Calculated properties

ordered In0.75Al0.25Sb (P-43m, no. 215), mobile holes (h⁺) by r2SCAN with spin–orbit coupling (remark: The undoped crystal's own electrons and holes change the coefficient by 10 μV/K or more up to 10¹⁸ per cm³ at 600 K and up to 10¹⁹ at 900 K, and the second set's often at heavier doping and lower temperature too. Those values, of which some even have their sign reversed, hang on the gap, and on giving electrons and holes the same relaxation time. r2SCAN usually makes a gap too narrow. HSE06 gives these bands a gap of 0.60 eV) => thermopower at 600 K for a doping level of 1e+18 cm⁻³ 436 uV/K, thermopower at 600 K for a doping level of 1e+19 cm⁻³ 322 uV/K, thermopower at 600 K for a doping level of 1e+20 cm⁻³ 149 uV/K, thermopower at 600 K for a doping level of 1e+21 cm⁻³ 57 uV/K
Cs2CaH4 (I4/mmm, no. 139) by r2SCAN meta-GGA => ratio of bulk modulus to shear modulus 1.56, longitudinal acoustic velocity 3.12 km/s, transverse elastic wave velocity vt 1.83 km/s, mean sound speed 2.03 km/s, θD 212 K, κph,min 0.46 W m-1 K-1
BaSr2MnS4 (Cmcm) by r2SCAN+rVV10 => EFG Vzz (Ba) 2.60 ×10²¹ V/m², asymmetry parameter η of the Ba EFG tensor 0.52, magnitude of the Ba quadrupole coupling constant 14.8 MHz, highest ν_NQR(Ba) 7.75 MHz, EFG Vzz (Sr) 2.36 ×10²¹ V/m², asymmetry parameter η of the Sr EFG tensor 0.18
Ta2V3Si (R-3m, no. 166) by r2SCAN meta-GGA => unscreened free-electron (Drude) plasma energy 3.43 eV, minimum unscreened ħω_p over polarizations 3.37 eV, first (lowest) plasmon energy 20.81 eV, solar absorptance of an opaque sample 39 %, light transmittance τv of a 10 nm layer 15 %, hyperbolic bandwidth 0.00 eV
C75H15Si10 glass (ρ = 2.399 g/cm³) by r2SCAN+rVV10 (remark: a learned potential made the glass) => Young modulus 250.258 GPa, average coordination number 3.434, mean nearest-neighbour bond distance 1.594 angstrom, formation energy 0.423 eV/atom, pressure 3.347 GPa
Al5As3S3 (Pmm2) by r2SCAN+rVV10 => net magnetization 0.00 μB per atom
blue gold (AuIn2) by PBE+D3 => longitudinal velocity of sound 2.99 km/s, shear-wave speed 1.41 km/s, θD 164 K; vs experimental value: Debye temperature = 187 K (CaF2 type, calorimetric, from 1.4-4.2 K heat capacity, low-temperature calorimetry)
La2TeO6 (lanthanum orthotellurate) (P321, no. 150) by r2SCAN meta-GGA => bulk modulus B 80 GPa
ScTi2C2N (P3m1, no. 156) by r2SCAN meta-GGA => V/N 10.6 Å³ per atom
Ce2PaO6 (P-3m1, no. 164) by r2SCAN meta-GGA => absolute value of the spin moment μS at the Ce site (SOC included) 0.48 Bohr magnetons, net spin magnetic moment including spin–orbit interaction 0.97 μB per formula unit
C17H18O3 (P-1, no. 2) by r2SCAN+rVV10 => hole effective mass mh* at 2° from [100] 3.0 mₑ, effective mass of holes in a direction inclined at 13° to [011] 32 mₑ
Na2Cu2(P2O7)F2 (C2/c) by PBEsol+U (remark: without LO-TO splitting) => highest phonon wavenumber at q = 0 (without LO–TO splitting) 1167 cm⁻¹